{"compound": "Sn₂TaO₂F₅", "space_group": "C2/c", "system": "no spin", "method": "r²SCAN+rVV10", "computed smallest direct gap [eV]": 3.56}
{"compound": "Sr2MnRu3Ge4", "space_group": "C2", "method": "DFT-PBE", "crystallographic density Dx [g cm⁻³]": 6.60, "formation energy ΔEcp relative to the most competing phases [meV atom⁻¹]": 62, "atomisation energy per atom [eV atom⁻¹]": 4.61, "DOS at the Fermi level [per eV per atom]": 0.69}
{"compound": "KTe₃", "space_group": "Cmcm", "method": "optB86b-vdW", "crystallographic density Dx [g cm⁻³]": 4.81, "formation energy ΔEcp relative to the most competing phases [meV atom⁻¹]": 77, "DOS at the Fermi level [per eV per atom]": 0.45}
{"compound": "LiPt2Be", "space_group": "P4/mmm", "method": "phonons alone in r²SCAN, at 300 K", "electron MFP at 300 K from r²SCAN [nm]": 34.5}
{"compound": "NaLiRa2F6", "space_group": "P4/mmm", "method": "r²SCAN+rVV10", "mean atomic volume [Å³/atom]": 14.2}
{"compound": "AgSr2CBr", "space_group": "P4/mmm", "method": "PET-OMAD-S (machine-learned potential)", "lowest zone-center optical phonon frequency (negative if imaginary) [1/cm]": 31.85}
{"compound": "BiInTe₃", "space_group": "R3m", "method": "r²SCAN+rVV10", "min. optical phonon freq. [1/cm]": 34, "wavenumber of the highest vibrational mode at the Brillouin zone center with TO–LO splitting [1/cm]": 158}
{"compound": "KBaNbO₄", "space_group": "C2/m", "method": "hybrid DFT (HSE06)", "computed smallest direct gap [eV]": 5.96}